Simulation summary

Calculations on Fe2Pt3 [Fdd2] with r²SCAN yield a magnetic moment of 7.72 μB/formula unit. With r²SCAN, we obtain for ScPd₆In₈ [R3̄] a net moment of 0.00 μB/formula unit.